compound & symmetry & functional & remark & result \\
\hline
SnWS$_{4}$ & Pmma, no. 51 & LDA & doubtful: it relaxed to a cell whose proportions differ from the given one's by over 8% & unit cell volume (12 atoms) 228.5 Å³ \\
AlTlZnSeS$_{2}$Te & P1, no. 1 & r2SCAN+rVV10 & - & unit cell volume 179.7 Å³; number of formula units Z 1; volume per atom 25.67 Å³ \\